compound, symmetry, theory, enthalpy of formation [eV per atom]
AgAlP₂S₆, "Fdd2, no. 43", r²SCAN, -0.53
Sr10Sb2Te7, R-3m, r2SCAN+rVV10, -1.78